First-principles data

compound & theory & remark & result \\
\hline
NiAl(110) bonded to BaO-terminated BaSnO3(001) & r²SCAN+rVV10 & this method failed its lab check & ideal work of separation (W_sep) 0.86 J/m2; work of adhesion W_ad (at most 2γ_metal) 0.86 J/m2; Young contact angle θ_Y 125 ° \\
Os(0001) bonded to YVO4(110) & r²SCAN+rVV10 & this method failed a lab check: a work of adhesion's change between two substrates & ideal work of separation (W_sep) 1.21 J/m2; work of adhesion W_ad (at most 2γ_metal) 1.21 J/m2; Young contact angle θ_Y 132 ° \\
cubic GeTe(110) with a tetragonal CuGaTe2(110) overlayer & r²SCAN+rVV10 & - & separation work 0.690 J/m2; shortest interatomic distance across the interface 2.63 Å; interface dipole (ID) 0.0330 eV \\
Fm-3m ScS(100) on Ibam SiSe2(010) & r²SCAN+rVV10 & this method failed a lab check: work of separation & separation work 0.38 J/m2 \\
cubic Ge(100) with a cubic CoAl2O4(100) overlayer & r²SCAN+rVV10 & - & separation work 1.65 J/m2; shortest interatomic distance across the interface 1.85 Å; interface dipole (ID) 1.31 eV \\
In(101) on Sc-ended ScB2(0001) (aluminium diboride structure) & r²SCAN+rVV10 & - & ideal work of separation (W_sep) 2.33 J/m2; work of adhesion W_ad (at most 2γ_metal) 1.03 J/m2; Young contact angle θ_Y 0 °; interfacial distance 2.53 Å \\
tetragonal BaCu2O2(112) with an orthorhombic FeSi2(110) overlayer & r²SCAN+rVV10 & - & separation work 2.38 J/m2; shortest interatomic distance across the interface 1.64 Å; interface dipole (ID) 0.893 eV \\
Sb(0001) on CaSnO3(001) (orthorhombic perovskite structure) & r²SCAN+rVV10 & this method failed a lab check: a work of adhesion's change between two substrates & ideal work of separation (W_sep) 0.43 J/m2; work of adhesion W_ad (at most 2γ_metal) 0.43 J/m2; Young contact angle θ_Y 65 ° \\
monoclinic CaTiSiO5(100) with a cubic ZrRu(110) overlayer & r²SCAN+rVV10 & this method failed a lab check: work of separation & separation work 1.68 J/m2 \\
cubic AgBr(100) with a cubic BaZrO3(100) overlayer & r²SCAN+rVV10 & - & separation work 0.927 J/m2; shortest interatomic distance across the interface 2.83 Å; interface dipole (ID) -1.44 eV \\
orthorhombic ScAlO3(100) with a cubic Cu(110) overlayer & r²SCAN+rVV10 & this method failed a lab check: work of separation & separation work 1.42 J/m2 \\
cubic TiC(100) with a tetragonal Ni2B(110) overlayer & r²SCAN+rVV10 & - & separation work 3.47 J/m2; shortest interatomic distance across the interface 1.97 Å; contact potential difference (CPD) 0.0696 eV \\
P-4m2 Ga2AsP(100) [zincblende (110)] on I-42d CuGaSe2(110) & r²SCAN+rVV10 & - & separation work 1.56 J/m2; shortest interatomic distance across the interface 2.21 Å; interface dipole (ID) -0.0373 eV \\
Cr(110) bonded to N-terminated tungsten carbide-type TaN(0001) & r²SCAN+rVV10 & - & ideal work of separation (W_sep) 5.60 J/m2; work of adhesion W_ad (at most 2γ_metal) 5.60 J/m2; Young contact angle θ_Y 38 °; interfacial distance 1.34 Å \\
hexagonal Mg(0001) with a tetragonal Sn(100) overlayer, lattice match 2 & r²SCAN+rVV10 & - & separation work 1.22 J/m2; shortest interatomic distance across the interface 2.90 Å; contact potential difference (CPD) 0.332 eV \\
hexagonal PtSn(10-10) with a cubic TmTl(100) overlayer, lattice match 3 & r²SCAN+rVV10 & - & separation work 2.98 J/m2; shortest interatomic distance across the interface 2.74 Å; contact potential difference (CPD) -1.22 eV \\